formula, symmetry, theory, MCA constant [MJ/m³], magnetic anisotropy energy (MAE) [meV per magnetic atom], μ₀H_a [T], magnetic hardness parameter κ, theoretical maximum energy product [kJ/m³], net spin magnetization [T]
Nb3Mn2Co7, No. 166, r2SCAN+SOC, 2.00, 0.22, 4.5, 1.43, 245, 1.11